HSE06 with spin-orbit coupling gives Zn2PbPI3 [Amm2] an E_g^dir − E_g (HSE06+SOC) of 0.74 eV and a HSE06 VBM valley splitting of 21 meV.